First-principles data

According to isotropic Eliashberg theory in r²SCAN, Ir3Si2 [P-3m1] has a T_c obtained from the isotropic Eliashberg equations with the r²SCAN functional of 0.0 K. At the isotropic Eliashberg theory in r²SCAN level, the tungsten boride W2B [I4/m] shows a T_c obtained from the isotropic Eliashberg equations with the r²SCAN functional of 5.5 K. Experimentally, W2B (I4/mcm) has a superconducting temperature of 3.1 K. At the isotropic Eliashberg theory in r²SCAN level, the lithium molybdenum nitride LiMo3N4 [R3m] shows a T_c obtained from the isotropic Eliashberg equations with the r²SCAN functional of 6.9 K.